Crystal; Space group; System; Functional; Remark; Result
V₃SiC₂; P6₃/mmc; -; DFT-r2SCAN; -; "unscreened free-carrier plasma energy ħω_p 4.26 eV; minimum principal-axis bare plasma energy ħω_p,min 2.72 eV; energy of the lowest plasmon mode 13.64 eV; opaque-surface solar absorptance α_sol 44 %; luminous transmittance T_lum for a 10 nm thin film 36 %; hyperbolic spectral bandwidth Δ(ħω) 0.00 eV"
VSeBr; P2₁/m; -; MN15-L; -; maximum site-projected spin moment 2.181 μ_B
Y₂C₃N₆; C2/m; -2.4% equibiaxial strain in (001); DFT-PBEsol; -; "minimum optical phonon frequency ω_min at the Γ point (imaginary modes negative) 114.3 cm^-1; average high-frequency dielectric constant 4.789; orientationally averaged refractive index in the long-wavelength limit 2.188"
barium magnesium oxide Ba₂MgO₃; C2/c; -; DFT-r2SCAN; -; "ε_inf 3.72; ε_ion 14.8; refractive index 1.93; birefringence δ 0.022; reflectivity below the band gap 0.101; electronic polarizability αe 12.0 Å³ per formula unit"
Sc-Ir-Co compound Sc₂IrCo; Fm3̄m; -; PBEsol+SOC; -; "density of states within about 0.2 eV of the Fermi energy 0.352 states/eV per atom; maximum site-projected spin moment 0.500 μ_B; maximum on-site orbital magnetic moment (absolute value) 0.015 μ_B"
LiP (lithium monophosphide); P2₁/c; valence-band holes; r2SCAN + SOC; The undoped crystal's own electrons and holes change the coefficient by 10 μV/K or more up to 10¹⁸ per cm³ at 900 K, and the second set's often at heavier doping and lower temperature too. Those values hang on the gap, and on giving electrons and holes the same relaxation time. r2SCAN usually makes a gap too narrow. HSE06 gives these bands a gap of 1.49 eV; "maximum power factor divided by relaxation time at 300 K 14 ×10¹⁰ W/(m K² s); maximum power factor divided by relaxation time at 600 K 38 ×10¹⁰ W/(m K² s); maximum power factor divided by relaxation time at 900 K 57 ×10¹⁰ W/(m K² s)"
lanthanum yttrium telluride LaYTe₆; Amm2; -; r2SCAN+rVV10; -; "Re(ε) at 633 nm -2.6; imaginary relative permittivity (2nk) at 633 nm 2.9"
Mo-Rh-Pt compound Mo₃Rh₃Pt₂; Pmmm; -; DFT-r2SCAN; -; "volume-normalised absorption cross-section of a small spherical particle in water over 400–700 nm 7.5 μm²/μm³; volume-normalised absorption cross-section of a small spherical particle in water over 700–1350 nm 2.4 μm²/μm³"